{"formula": "SrCaIrO4", "sg": "I4mm, no. 107", "xc": "DFT (PBE)", "remark": "another spin order may be lower", "total magnetic moment [μB per formula unit]": 0.60}
{"formula": "IF", "sg": "C2/c, no. 15", "xc": "r2SCAN meta-GGA", "total magnetic moment [μB per formula unit]": 0.00}